{"formula": "rhombohedral CdRhF6", "sg": "No. 148", "xc": "HSE06", "volume [Å³ per atom]": 15}
{"formula": "Zr6FeZn", "sg": "C2/m", "xc": "r²SCAN", "volume [Å³ per atom]": 20}
{"formula": "trigonal GaTi3N4", "sg": "No. 156", "xc": "r²SCAN", "volume [Å³ per atom]": 10}
{"formula": "monoclinic Tl2SiTe3", "sg": "No. 14", "xc": "r²SCAN+rVV10", "volume [Å³ per atom]": 32}
{"formula": "orthorhombic Co3In", "sg": "No. 63", "xc": "r²SCAN", "volume [Å³ per atom]": 14}
{"formula": "VFeIrZn", "sg": "F-43m", "xc": "r²SCAN", "volume [Å³ per atom]": 13}
{"formula": "orthorhombic Al4S4TeSe", "sg": "No. 44", "xc": "revM06", "volume [Å³ per atom]": 25}
{"formula": "rhombohedral CuGeAsTe", "sg": "No. 160", "xc": "PBEsol", "volume [Å³ per atom]": 24}